With r2SCAN+rVV10, we obtain for C4H7LiO2 in P21/c a mean Bader charge (Li) of 0.90 e, a mean Bader charge (H) of 0.01 e, a mean Bader charge (C) of 0.43 e and a mean Bader charge (O) of -1.36 e.

Calculations on SrCuTeO$_{5}$ in C2/c with r2SCAN+U yield a mean Bader charge (Sr) of 1.66 e, a mean Bader charge (Cu) of 1.23 e, a mean Bader charge (Te) of 3.45 e and a mean Bader charge (O) of -1.27 e.

With r²SCAN, we obtain for Y4Ru7Ge6 in Im-3m a mean Bader charge (Y) of 1.71 e, a mean Bader charge (Ru) of -0.62 e and a mean Bader charge (Ge) of -0.42 e.

With r2SCAN+rVV10, we obtain for RbTl2LaCl6 in R3 a mean Bader charge (Rb) of 0.87 e, a mean Bader charge (Tl) of 0.76 e, a mean Bader charge (La) of 2.11 e and a mean Bader charge (Cl) of -0.75 e.

Calculations on moschelite (HgI) with r2SCAN+rVV10 yield a mean Bader charge (Hg) of 0.32 e and a mean Bader charge (I) of -0.32 e.

With r2SCAN+rVV10, we obtain for FrNaCdS$_{2}$ in I-4m2 a mean Bader charge (Fr) of 0.82 e, a mean Bader charge (Na) of 0.82 e, a mean Bader charge (Cd) of 0.77 e and a mean Bader charge (S) of -1.20 e.

Calculations on Ni$_{2}$ScGeO$_{6}$ in P1 with r2SCAN+U yield a mean Bader charge (Ni) of 1.39 e, a mean Bader charge (Sc) of 2.12 e, a mean Bader charge (Ge) of 2.53 e and a mean Bader charge (O) of -1.24 e.

Calculations on RhPtZn$_{4}$ in C2/m with r²SCAN yield a mean Bader charge (Rh) of -0.62 e, a mean Bader charge (Pt) of -0.99 e and a mean Bader charge (Zn) of 0.40 e.

With r²SCAN, we obtain for Mg$_{6}$PdGa in I4/mmm a mean Bader charge (Mg) of 0.80 e, a mean Bader charge (Pd) of -2.81 e and a mean Bader charge (Ga) of -1.97 e.

Calculations on La$_{2}$Pd$_{4}$Ge$_{3}$Bi in P-4m2 with r²SCAN yield a mean Bader charge (La) of 1.62 e, a mean Bader charge (Pd) of -0.73 e, a mean Bader charge (Ge) of -0.13 e and a mean Bader charge (Bi) of 0.06 e.

Calculations on LaMgSn in P63/mmc with r²SCAN yield a mean Bader charge (La) of 1.29 e, a mean Bader charge (Mg) of 1.03 e and a mean Bader charge (Sn) of -2.32 e.

With r²SCAN, we obtain for La5Co4 in C2/m a mean Bader charge (La) of 0.93 e and a mean Bader charge (Co) of -1.16 e.

With r2SCAN+rVV10, we obtain for NbRhTe$_{5}$ in Cmcm a mean Bader charge (Rh) of -0.23 e, a mean Bader charge (Nb) of 1.26 e and a mean Bader charge (Te) of -0.21 e.

Calculations on V3Rh7 in C2/m with r²SCAN yield a mean Bader charge (V) of 1.25 e and a mean Bader charge (Rh) of -0.53 e.

With r²SCAN, we obtain for Sr$_{4}$Pd$_{4}$Si in P4$_{2}$/n a mean Bader charge (Sr) of 1.30 e, a mean Bader charge (Pd) of -1.44 e and a mean Bader charge (Si) of 0.58 e.

Calculations on Mn2Pd5In in Pbam with r²SCAN yield a mean Bader charge (Mn) of 0.91 e, a mean Bader charge (Pd) of -0.49 e and a mean Bader charge (In) of 0.62 e.